Simulation summary

We ran r2SCAN+rVV10 on Sr8GeBi5 in I-4 and found that its unit cell volume (28 atoms) is 1015 Å³.
We ran r2SCAN on MnV4S8 in C2/m and found that its volume of the conventional unit cell is 463.1 Å³ and its number of atoms in the cell is 26.
We ran r2SCAN on BeZn3Se4 in P-43m and found that its cell volume V (Z = 1) is 170.2 Å³.
When TaMo in Pm-3m is calculated with PBEsol, the unit cell volume is 32.61 Å³ and the number of formula units Z is 1.
We ran r2SCAN+rVV10 on dithallium oxide (Tl2O) in P-3m1 and found that its unit cell volume is 68.31 Å³ and its number of atoms in the cell is 3.
We ran r2SCAN on In2VO4(AsO4) in Pmma and found that its cell volume V (24 atoms) is 319.4 Å³ and its volume per atom is 13.31 Å³.
We ran r2SCAN+D4 on Ge(NH3)Br2 in Cm and found that its unit cell volume (Z = 2) is 261.5 Å³.
We ran r2SCAN on CuFeSb in P4/nmm and found that its cell volume is 95.62 Å³, its number of atoms in the cell is 6 and its volume per atom is 15.94 Å³.
When Zn6TeS2Se3 in C2 is calculated with PET-OMat-S (machine-learned potential), the cell volume is 559.6 Å³, the number of formula units Z is 2 and the volume per atom is 23.32 Å³.
When TiGa2 in Cmmm is calculated with r2SCAN, the conventional cell volume (Z = 4) is 185.0 Å³.
When TiSn3C4 in P3m1 is calculated with r2SCAN, the cell volume V (8 atoms) is 122.9 Å³.
When Na3CaIn3Cl8 in R-3m is calculated with r2SCAN+rVV10, the unit-cell volume (hexagonal axes, 45 atoms) is 1242 Å³.
We ran PBEsol on CZGeS (Cu2ZnGeS4) in Ama2 and found that its cell volume V is 589.8 Å³ and its number of formula units Z is 4.
We ran PBEsol on PuIn3 in Pm-3m and found that its conventional cell volume (4 atoms) is 95.30 Å³.
We ran MACE-MPA-0 (machine-learned potential) on Sr2TiNbO6 in P4/mmm and found that its unit cell volume is 129.9 Å³ and its number of atoms in the cell is 10.
We ran LDA on MgCdSn2O6 in Cm and found that its unit cell volume is 251.6 Å³, its number of formula units Z is 2 and its volume per atom is 12.58 Å³.
When AlB2-type lutetium diboride in P6/mmm is calculated with r2SCAN+D3, the unit cell volume is 32.94 Å³ and the number of formula units Z is 1.
We ran PET-OMat-S (machine-learned potential) on K2CaHfS4 in P2/m and found that its unit cell volume (8 atoms) is 199.7 Å³ and its volume per atom is 24.96 Å³.
We ran r2SCAN on Fe3Co4Rh in P4/mmm and found that its conventional cell volume is 94.00 Å³ and its number of formula units Z is 1.
We ran r2SCAN on FeAlGe in I4mm and found that its unit-cell volume is 78.60 Å³ and its number of formula units Z is 2.
When ZrNi2B2C in P4/nmm is calculated with r2SCAN, the cell volume V is 121.4 Å³ and the number of atoms in the cell is 12.
We ran LDA on TiSnO in P3m1 and found that its volume of the conventional unit cell is 53.25 Å³ and its number of formula units Z is 1.
When KAgZrS3 in Cmcm is calculated with r2SCAN+rVV10, the cell volume V is 540.0 Å³, the number of atoms in the cell is 24 and the volume per atom is 22.50 Å³.
We ran optPBE-vdW on ramsdellite titanium(IV) oxide in Pnma and found that its cell volume (Z = 4) is 139.0 Å³.